First-principles data

When monoclinic Al3 C3 Hf4 Nb2 (C2/c) is calculated with DFT (r2SCAN), the plasma frequency is 2.87 eV, the square root of the mean-square Fermi velocity is 3.92 ×10⁵ m/s, the λ × ρ_0 is 25.4 ×10⁻¹⁶ Ω m², the lowest Drude plasma frequency is 2.65 eV, the maximum Drude plasma frequency is 3.04 eV and the ρ × λ (best axis) is 23.6 ×10⁻¹⁶ Ω m².

When orthorhombic B10 Co1 La2 (Pbam) is calculated with DFT (r2SCAN), the plasma frequency is 2.93 eV, the square root of the mean-square Fermi velocity is 4.06 ×10⁵ m/s, the λ × ρ_0 is 24.5 ×10⁻¹⁶ Ω m², the lowest Drude plasma frequency is 2.57 eV, the maximum Drude plasma frequency is 3.52 eV and the ρ × λ (best axis) is 17.7 ×10⁻¹⁶ Ω m².

We ran DFT (r2SCAN) on orthorhombic Al6 Co1 (Cmcm) and found that its plasma frequency is 4.79 eV, its square root of the mean-square Fermi velocity is 5.51 ×10⁵ m/s, its λ × ρ_0 is 12.9 ×10⁻¹⁶ Ω m², its lowest Drude plasma frequency is 4.51 eV, its maximum Drude plasma frequency is 5.27 eV and its ρ × λ (best axis) is 10.9 ×10⁻¹⁶ Ω m².

We ran DFT (r2SCAN) on tetragonal Ag1 Nb3 Pd1 (I4mm) and found that its plasma frequency is 4.20 eV, its square root of the mean-square Fermi velocity is 4.62 ×10⁵ m/s, its λ × ρ_0 is 13.8 ×10⁻¹⁶ Ω m², its lowest Drude plasma frequency is 3.32 eV, its maximum Drude plasma frequency is 4.57 eV and its ρ × λ (best axis) is 11.2 ×10⁻¹⁶ Ω m².

When tetragonal B1 Fe2 Si2 Y1 (P4/mmm) is calculated with DFT (r2SCAN), the plasma frequency is 3.49 eV, the square root of the mean-square Fermi velocity is 4.22 ×10⁵ m/s, the λ × ρ_0 is 19.3 ×10⁻¹⁶ Ω m², the lowest Drude plasma frequency is 3.11 eV, the maximum Drude plasma frequency is 3.66 eV and the ρ × λ (best axis) is 17.8 ×10⁻¹⁶ Ω m².

When orthorhombic Ga1 Sn2 V2 (Cmce) is calculated with DFT (r2SCAN), the plasma frequency is 1.10 eV, the square root of the mean-square Fermi velocity is 1.76 ×10⁵ m/s, the λ × ρ_0 is 77.8 ×10⁻¹⁶ Ω m², the lowest Drude plasma frequency is 0.70 eV, the maximum Drude plasma frequency is 1.37 eV and the ρ × λ (best axis) is 54.1 ×10⁻¹⁶ Ω m².

When orthorhombic Ag1 As2 Pr1 (Pnma) is calculated with DFT (r2SCAN), the plasma frequency is 2.25 eV, the square root of the mean-square Fermi velocity is 6.12 ×10⁵ m/s, the λ × ρ_0 is 63.1 ×10⁻¹⁶ Ω m², the lowest Drude plasma frequency is 0.69 eV, the maximum Drude plasma frequency is 3.16 eV and the ρ × λ (best axis) is 34.5 ×10⁻¹⁶ Ω m².

We ran DFT (r2SCAN) on hexagonal Ge1 P2 Zr6 (P-62m) and found that its plasma frequency is 2.01 eV, its square root of the mean-square Fermi velocity is 3.39 ×10⁵ m/s, its λ × ρ_0 is 43.9 ×10⁻¹⁶ Ω m², its lowest Drude plasma frequency is 1.99 eV, its maximum Drude plasma frequency is 2.05 eV and its ρ × λ (best axis) is 43.4 ×10⁻¹⁶ Ω m².

When tetragonal Bi1 C1 Mg1 Sc2 (P4/mmm) is calculated with DFT (r2SCAN), the plasma frequency is 3.23 eV, the square root of the mean-square Fermi velocity is 4.48 ×10⁵ m/s, the λ × ρ_0 is 21.4 ×10⁻¹⁶ Ω m², the lowest Drude plasma frequency is 3.06 eV, the maximum Drude plasma frequency is 3.55 eV and the ρ × λ (best axis) is 19.2 ×10⁻¹⁶ Ω m².

We ran DFT (r2SCAN) on orthorhombic As1 Pd8 V2 (Immm) and found that its plasma frequency is 2.57 eV, its square root of the mean-square Fermi velocity is 2.54 ×10⁵ m/s, its λ × ρ_0 is 21.5 ×10⁻¹⁶ Ω m², its lowest Drude plasma frequency is 1.72 eV, its maximum Drude plasma frequency is 3.37 eV and its ρ × λ (best axis) is 14.7 ×10⁻¹⁶ Ω m².

We ran DFT (r2SCAN) on orthorhombic Ag4 Ga2 Zn1 (Immm) and found that its plasma frequency is 6.93 eV, its square root of the mean-square Fermi velocity is 10.9 ×10⁵ m/s, its λ × ρ_0 is 11.8 ×10⁻¹⁶ Ω m², its lowest Drude plasma frequency is 6.62 eV, its maximum Drude plasma frequency is 7.31 eV and its ρ × λ (best axis) is 11.0 ×10⁻¹⁶ Ω m².

When monoclinic Bi1 Sr1 (C2/m) is calculated with r2SCAN+rVV10, the plasma frequency is 2.04 eV, the square root of the mean-square Fermi velocity is 5.31 ×10⁵ m/s, the λ × ρ_0 is 67.2 ×10⁻¹⁶ Ω m², the lowest Drude plasma frequency is 1.14 eV, the maximum Drude plasma frequency is 2.53 eV and the ρ × λ (best axis) is 45.6 ×10⁻¹⁶ Ω m².

When orthorhombic Au1 Cu4 Pt1 (Immm) is calculated with DFT (r2SCAN), the plasma frequency is 6.05 eV, the square root of the mean-square Fermi velocity is 7.41 ×10⁵ m/s, the λ × ρ_0 is 10.4 ×10⁻¹⁶ Ω m², the lowest Drude plasma frequency is 5.73 eV, the maximum Drude plasma frequency is 6.58 eV and the ρ × λ (best axis) is 8.08 ×10⁻¹⁶ Ω m².

We ran r2SCAN+rVV10 on tetragonal Ba4 Bi4 In1 (P42/nmc) and found that its plasma frequency is 1.77 eV, its square root of the mean-square Fermi velocity is 3.13 ×10⁵ m/s, its λ × ρ_0 is 51.0 ×10⁻¹⁶ Ω m², its lowest Drude plasma frequency is 1.70 eV, its maximum Drude plasma frequency is 1.80 eV and its ρ × λ (best axis) is 49.0 ×10⁻¹⁶ Ω m².

When orthorhombic Hf1 Sc2 Se4 (Cmmm) is calculated with DFT (r2SCAN), the plasma frequency is 3.96 eV, the square root of the mean-square Fermi velocity is 5.33 ×10⁵ m/s, the λ × ρ_0 is 17.7 ×10⁻¹⁶ Ω m², the lowest Drude plasma frequency is 3.58 eV, the maximum Drude plasma frequency is 4.45 eV and the ρ × λ (best axis) is 14.5 ×10⁻¹⁶ Ω m².

We ran DFT (r2SCAN) on triclinic Al2 La13 (P-1) and found that its plasma frequency is 1.53 eV, its square root of the mean-square Fermi velocity is 1.67 ×10⁵ m/s, its λ × ρ_0 is 38.0 ×10⁻¹⁶ Ω m², its lowest Drude plasma frequency is 1.44 eV, its maximum Drude plasma frequency is 1.66 eV and its ρ × λ (best axis) is 32.8 ×10⁻¹⁶ Ω m².

When tetragonal Ir1 Pt4 (I4/m) is calculated with DFT (r2SCAN), the plasma frequency is 5.66 eV, the square root of the mean-square Fermi velocity is 3.58 ×10⁵ m/s, the λ × ρ_0 is 6.28 ×10⁻¹⁶ Ω m², the lowest Drude plasma frequency is 5.65 eV, the maximum Drude plasma frequency is 5.68 eV and the ρ × λ (best axis) is 6.11 ×10⁻¹⁶ Ω m².

When VW2MoCr (P21/m) is calculated with DFT (r2SCAN), the plasma frequency is 5.67 eV, the square root of the mean-square Fermi velocity is 6.34 ×10⁵ m/s, the λ × ρ_0 is 10.3 ×10⁻¹⁶ Ω m², the lowest Drude plasma frequency is 5.46 eV, the maximum Drude plasma frequency is 5.81 eV and the ρ × λ (best axis) is 10.1 ×10⁻¹⁶ Ω m².

We ran DFT (r2SCAN) on hexagonal Cu3 Y1 Zn2 (P6/mmm) and found that its plasma frequency is 5.82 eV, its square root of the mean-square Fermi velocity is 6.14 ×10⁵ m/s, its λ × ρ_0 is 9.55 ×10⁻¹⁶ Ω m², its lowest Drude plasma frequency is 4.95 eV, its maximum Drude plasma frequency is 7.26 eV and its ρ × λ (best axis) is 6.56 ×10⁻¹⁶ Ω m².

When orthorhombic Cr2 Ga6 Hf3 (Pmmn) is calculated with DFT (r2SCAN), the plasma frequency is 1.98 eV, the square root of the mean-square Fermi velocity is 2.25 ×10⁵ m/s, the λ × ρ_0 is 30.5 ×10⁻¹⁶ Ω m², the lowest Drude plasma frequency is 1.85 eV, the maximum Drude plasma frequency is 2.10 eV and the ρ × λ (best axis) is 25.6 ×10⁻¹⁶ Ω m².

When SrMg11Zn (C2/m) is calculated with DFT (r2SCAN), the plasma frequency is 4.39 eV, the square root of the mean-square Fermi velocity is 6.81 ×10⁵ m/s, the λ × ρ_0 is 18.7 ×10⁻¹⁶ Ω m², the lowest Drude plasma frequency is 4.00 eV, the maximum Drude plasma frequency is 5.03 eV and the ρ × λ (best axis) is 15.4 ×10⁻¹⁶ Ω m².

We ran DFT (r2SCAN) on monoclinic Al3 C3 Cr2 W4 (C2/c) and found that its plasma frequency is 2.47 eV, its square root of the mean-square Fermi velocity is 2.74 ×10⁵ m/s, its λ × ρ_0 is 24.6 ×10⁻¹⁶ Ω m², its lowest Drude plasma frequency is 1.85 eV, its maximum Drude plasma frequency is 2.82 eV and its ρ × λ (best axis) is 20.2 ×10⁻¹⁶ Ω m².

We ran DFT (r2SCAN) on tetragonal Mo1 Pd5 Zn4 (P4/mmm) and found that its plasma frequency is 4.35 eV, its square root of the mean-square Fermi velocity is 5.75 ×10⁵ m/s, its λ × ρ_0 is 16.7 ×10⁻¹⁶ Ω m², its lowest Drude plasma frequency is 4.19 eV, its maximum Drude plasma frequency is 4.67 eV and its ρ × λ (best axis) is 15.0 ×10⁻¹⁶ Ω m².

When tetragonal Ni1 P1 Zr4 (P4/mcc) is calculated with DFT (r2SCAN), the plasma frequency is 2.66 eV, the square root of the mean-square Fermi velocity is 2.44 ×10⁵ m/s, the λ × ρ_0 is 18.7 ×10⁻¹⁶ Ω m², the lowest Drude plasma frequency is 2.55 eV, the maximum Drude plasma frequency is 2.88 eV and the ρ × λ (best axis) is 16.3 ×10⁻¹⁶ Ω m².

When rhombohedral Ce1 P2 Y1 (R-3m) is calculated with DFT (r2SCAN), the plasma frequency is 1.88 eV, the square root of the mean-square Fermi velocity is 1.83 ×10⁵ m/s, the λ × ρ_0 is 50.1 ×10⁻¹⁶ Ω m², the lowest Drude plasma frequency is 1.86 eV, the maximum Drude plasma frequency is 1.88 eV and the ρ × λ (best axis) is 46.5 ×10⁻¹⁶ Ω m².

When Li3Zn2Sn4 (P63/mmc) is calculated with DFT (r2SCAN), the plasma frequency is 3.26 eV, the square root of the mean-square Fermi velocity is 6.65 ×10⁵ m/s, the λ × ρ_0 is 32.0 ×10⁻¹⁶ Ω m², the lowest Drude plasma frequency is 2.69 eV, the maximum Drude plasma frequency is 3.51 eV and the ρ × λ (best axis) is 27.2 ×10⁻¹⁶ Ω m².

We ran DFT (r2SCAN) on Zr4AgZn5 (P4/mmm) and found that its plasma frequency is 2.53 eV, its square root of the mean-square Fermi velocity is 3.47 ×10⁵ m/s, its λ × ρ_0 is 27.7 ×10⁻¹⁶ Ω m², its lowest Drude plasma frequency is 1.51 eV, its maximum Drude plasma frequency is 2.91 eV and its ρ × λ (best axis) is 21.2 ×10⁻¹⁶ Ω m².

When orthorhombic Ca2 Ga2 Si2 Sr1 (Immm) is calculated with DFT (r2SCAN), the plasma frequency is 2.69 eV, the square root of the mean-square Fermi velocity is 5.44 ×10⁵ m/s, the λ × ρ_0 is 37.2 ×10⁻¹⁶ Ω m², the lowest Drude plasma frequency is 1.21 eV, the maximum Drude plasma frequency is 3.41 eV and the ρ × λ (best axis) is 22.3 ×10⁻¹⁶ Ω m².

We ran DFT (r2SCAN) on tetragonal As2 Ca1 Co1 Rh1 (I-4m2) and found that its plasma frequency is 2.59 eV, its square root of the mean-square Fermi velocity is 3.51 ×10⁵ m/s, its λ × ρ_0 is 27.2 ×10⁻¹⁶ Ω m², its lowest Drude plasma frequency is 2.39 eV, its maximum Drude plasma frequency is 2.95 eV and its ρ × λ (best axis) is 21.8 ×10⁻¹⁶ Ω m².

We ran DFT (r2SCAN) on rhombohedral Ca2 Pd1 Zn16 (R3m) and found that its plasma frequency is 4.38 eV, its square root of the mean-square Fermi velocity is 6.36 ×10⁵ m/s, its λ × ρ_0 is 17.5 ×10⁻¹⁶ Ω m², its lowest Drude plasma frequency is 4.12 eV, its maximum Drude plasma frequency is 4.87 eV and its ρ × λ (best axis) is 14.4 ×10⁻¹⁶ Ω m².

We ran DFT (r2SCAN) on cubic B1 Mg2 Ni6 (Fm-3m) and found that its plasma frequency is 2.86 eV, its square root of the mean-square Fermi velocity is 2.03 ×10⁵ m/s, its λ × ρ_0 is 15.0 ×10⁻¹⁶ Ω m² and its spin polarisation of the current is 2 %.

We ran DFT (r2SCAN) on G-phase Sc6Ni7Al16 and found that its plasma frequency is 2.04 eV, its square root of the mean-square Fermi velocity is 2.14 ×10⁵ m/s, its λ × ρ_0 is 28.9 ×10⁻¹⁶ Ω m² and its spin polarisation of the current is 5 %.